lithium zinc nitride LiZnN (#216) by DFT (LDA) -> Poisson's ratio (Hill average) 0.207, longitudinal speed of sound in a polycrystal 7.291 km/s, transverse speed of sound in a polycrystal 4.431 km/s, elastic Debye temperature 695.2 K
Th2CTe2 (R-3m) by HSE06+D3 -> net moment 0.0 μB per atom
Nb by DFT (r2SCAN) -> electron-phonon coupling constant λ 1.580, electrons' mean free path at 300 K 2.399 nm [measured: electron–phonon coupling constant = 1 (approximate)]
Ni-Pd-Zn compound NiPdZn2 (#47) by DFT (r2SCAN) -> density 9.62 g/cm³, energy above competing phases 20 meV/atom, cohesive energy 3.33 eV/atom, states at Fermi level 0.26 per eV per atom